First-principles data

Task: estimate the r²SCAN with spin–orbit coupling result for hole carriers in YAgSn (space group #186) (remark: The undoped crystal's own electrons and holes change the coefficient by 10 μV/K or more up to 10²⁰ per cm³ at 300 K, up to 10²⁰ at 600 K and up to 10²¹ at 900 K, and the second set's often at heavier doping and lower temperature too. Those values, of which some even have their sign reversed, hang on the overlap, and on giving electrons and holes the same relaxation time. r2SCAN can close a real gap. HSE06 gives these bands no gap).
Answer: maximum PF/τ at room temperature 0.99 ×10¹⁰ W/(m K² s), maximum PF/τ at 600 K 3.5 ×10¹⁰ W/(m K² s) and maximum PF/τ at 900 K 5.7 ×10¹⁰ W/(m K² s)

Q: What does HSE06 with spin–orbit coupling give for n-type carriers in SrGeSe2 (space group #26)?
A: The maximum PF/τ at room temperature is 2.8 ×10¹⁰ W/(m K² s), the maximum PF/τ at 600 K is 9.3 ×10¹⁰ W/(m K² s) and the maximum PF/τ at 900 K is 21 ×10¹⁰ W/(m K² s).

Task: estimate the HSE06 with spin–orbit coupling result for n-type carriers in diopside-type CaMgGe2O6.
Answer: maximum PF/τ at room temperature 2.6 ×10¹⁰ W/(m K² s), maximum PF/τ at 600 K 7.3 ×10¹⁰ W/(m K² s) and maximum PF/τ at 900 K 13 ×10¹⁰ W/(m K² s)

Task: estimate the HSE06 with spin–orbit coupling result for hole carriers in kesterite-type Cu2ZnSnS4.
Answer: maximum PF/τ at room temperature 17 ×10¹⁰ W/(m K² s), maximum PF/τ at 600 K 46 ×10¹⁰ W/(m K² s) and maximum PF/τ at 900 K 75 ×10¹⁰ W/(m K² s)

Task: estimate the HSE06 with spin–orbit coupling result for hole carriers in InTiF5 (space group #71).
Answer: maximum PF/τ at room temperature 10 ×10¹⁰ W/(m K² s), maximum PF/τ at 600 K 23 ×10¹⁰ W/(m K² s) and maximum PF/τ at 900 K 31 ×10¹⁰ W/(m K² s)

Task: estimate the HSE06 with spin–orbit coupling result for hole carriers in Y5ScN6 (space group #12).
Answer: maximum power factor divided by relaxation time at room temperature with a Seebeck coefficient magnitude of at least 100 μV/K 11 ×10¹⁰ W/(m K² s)

Q: What does HSE06 with spin–orbit coupling give for n-type carriers in CuAu-I ordered InGaAs2?
A: The maximum PF/τ at room temperature is 0.79 ×10¹⁰ W/(m K² s), the maximum PF/τ at 600 K is 2.5 ×10¹⁰ W/(m K² s) and the maximum PF/τ at 900 K is 7.5 ×10¹⁰ W/(m K² s).

Q: What does HSE06 with spin–orbit coupling give for electrons in LaMgGa (space group P-62m)?
A: The maximum PF/τ at room temperature is 6.7 ×10¹⁰ W/(m K² s), the maximum PF/τ at 600 K is 17 ×10¹⁰ W/(m K² s) and the maximum PF/τ at 900 K is 21 ×10¹⁰ W/(m K² s).